Calculated properties

Q: What does r2SCAN meta-GGA give for Ba8Pd5Pt (I-4)?
A: The unit cell volume (Z = 2) is 937.4 Å³.

Q: What does r2SCAN+U give for Cu8Mn7PdO16 (P-1)?
A: The volume of the conventional unit cell (Z = 1) is 374.1 Å³ and the volume per atom is 11.69 Å³.

Task: estimate the r2SCAN meta-GGA result for pyrochlore Gd₂Mn₂O₇.
Answer: cell volume (88 atoms) 997.0 Å³

Q: What does DFT-LDA give for In₅N₄As (R3m)?
A: The unit cell volume (hexagonal axes, Z = 3) is 513.0 Å³.

Task: estimate the r2SCAN+SOC result for InAl2B2As5 (Imm2).
Answer: volume of the conventional unit cell (Z = 2) 394.7 Å³

Q: What does SevenNet-0 (machine-learned potential) give for CsTlPb₂F₆ (R3)?
A: The volume of the unit cell (hexagonal axes) is 676.5 Å³, the number of atoms in the cell is 30 and the volume per atom is 22.55 Å³.

Task: estimate the r2SCAN meta-GGA result for Ca3GeO5 (P63mc).
Answer: conventional cell volume 240.7 Å³ and number of atoms in the cell 18

Q: What does r2SCAN+D4 give for ThZrIr₂Sb₂ (R3m)?
A: The unit cell volume (hexagonal axes) is 416.9 Å³ and the number of formula units Z is 3.

Q: What does SCAN+rVV10 give for YNaO₂ (C2/m)?
A: The cell volume V (8 atoms) is 108.4 Å³.

Q: What does r2SCAN+D3(BJ)-ATM give for CuCdAlTe₃ (Cm)?
A: The volume of the conventional unit cell is 352.7 Å³ and the number of formula units Z is 2.

Q: What does r2SCAN+rVV10 give for La₆As₅S (C2/m)?
A: The volume of the unit cell (Z = 2) is 689.5 Å³.

Q: What does DFT (PBE) give for Tl₄V₂O₇ (P-3m1)?
A: The unit cell volume is 253.0 Å³, the number of formula units Z is 1 and the volume per atom is 19.46 Å³.

Q: What does PET-OMat-S+D3(BJ) (machine-learned potential) give for MgZnS₂ (Pna2₁)?
A: The unit cell volume is 333.8 Å³ and the number of formula units Z is 4.

Q: What does r2SCAN meta-GGA give for MgZn₂As₂ (P-3m1)?
A: The unit cell volume (5 atoms) is 95.05 Å³.

Task: estimate the PET-MAD-S 1.6 (machine-learned potential) result for Sb₂GaAl₂As₅ (Cm).
Answer: volume of the unit cell (Z = 2) 513.7 Å³ and volume per atom 25.69 Å³

Q: What does HSEsol give for In₈Ga₃AlAs₁₂ (I-4)?
A: The conventional cell volume (Z = 2) is 1235 Å³.

Q: What does DFT (PBEsol) give for Zr₃Rh₂PdAl₂In (Amm2)?
A: The conventional cell volume is 315.6 Å³, the number of atoms in the cell is 18 and the volume per atom is 17.53 Å³.

Task: estimate the DFT (PBEsol) result for RuCuAl₂ (Amm2).
Answer: unit cell volume (24 atoms) 314.0 Å³

Task: estimate the DFT (PBE) result for CdZnS2 (F-43m).
Answer: conventional cell volume 1476 Å³ and number of formula units Z 16

Task: estimate the r2SCAN meta-GGA result for CdI2-type MnI₂.
Answer: volume of the unit cell (Z = 1) 106.7 Å³

Task: estimate the SCAN result for LiAg₂SbCl₆ (R3).
Answer: unit-cell volume (hexagonal axes, 30 atoms) 707.8 Å³ and volume per atom 23.59 Å³

Task: estimate the r2SCAN meta-GGA result for CsAuH₄ (C2/c).
Answer: conventional cell volume (24 atoms) 487.7 Å³

Task: estimate the r2SCAN meta-GGA result for NiPd₂Pt (C2/m).
Answer: unit cell volume (8 atoms) 113.3 Å³

Task: estimate the r2SCAN-L result for InCu (P63/mmc).
Answer: unit cell volume (4 atoms) 76.63 Å³